r²SCAN gives Rb3Bi2(PO4)3 [C2/c] an electron self-trapping energy of 1.27 eV, a separation between the self-trapped electron level and the bottom of the conduction band of 2.86 eV and an EST (electron localised on a metal or metalloid) of 1.27 eV.